Formula	Space group	Method	Result
BaBi2Mg2	Fmmm	DFT-PBEsol	volume of the conventional unit cell 628.1 Å³; number of formula units Z 4
LaRh2Zn4	I4/mmm	DFT-r2SCAN	cell volume V 228.3 Å³; number of atoms in the cell 14; volume per atom 16.31 Å³
K2NbO6Ti	Fm-3m	DFT-r2SCAN	unit-cell volume 498.6 Å³; number of atoms in the cell 40
orthorhombic perovskite BaO3Ti	-	DFT-r2SCAN	cell volume (10 atoms) 130.3 Å³